Calculated properties

Ca2NiRhSn2 (space group Pmc21)
functional: r2SCAN
total magnetic moment per formula unit: 0.00 μB

NaBa2Sm3Ag2O10 (space group Amm2)
functional: r2SCAN
remark: 4f moments left out
total magnetic moment per formula unit: 0.00 μB

Cr5Fe (space group Cmmm)
functional: r2SCAN
remark: doubtful: two programs disagree under PBEsol
total magnetic moment per formula unit: 2.05 μB

Rb3YBr6 (space group R3)
functional: r2SCAN0
total magnetic moment per formula unit: 0.00 μB

Rb2SnCl4 (space group Fmm2)
functional: r2SCAN+rVV10
total magnetic moment per formula unit: 0.00 μB

TiBr2Cl (space group P1)
functional: HSE06+D3(BJ)
remark: another spin order may be lower
total magnetic moment per formula unit: 1.0 μB

VNi2Se6 (space group C2/m)
functional: rVV10
remark: another spin order may be lower
total magnetic moment per formula unit: 1.42 μB

Hf4GaN2 (space group P63/mmc)
functional: r2SCAN
total magnetic moment per formula unit: 0.00 μB

LiNbO3 (space group Cmme)
functional: r2SCAN
total magnetic moment per formula unit: 0.00 μB

Tl2CdSnTe4 (space group I-42m)
functional: r2SCAN
total magnetic moment per formula unit: 0.00 μB

Lu3AlO6 (space group R-3)
functional: PBEsol
total magnetic moment per formula unit: 0.00 μB

MnNiO2 (space group P3m1)
functional: PBE
remark: doubtful; other calculations of this phase find no net moment
total magnetic moment per formula unit: 5.86 μB

fergusonite-type EuTaO4
functional: r2SCAN
total magnetic moment per formula unit: 6.0 μB

BiMg2VO6 (space group Cmcm)
functional: r2SCAN
total magnetic moment per formula unit: 0.00 μB

MoCrMnAl (space group F-43m)
functional: LDA
remark: another spin order may be lower
total magnetic moment per formula unit: 1.87 μB

K3FeV2O8 (space group P-3m1)
functional: r2SCAN+U
total magnetic moment per formula unit: 5.00 μB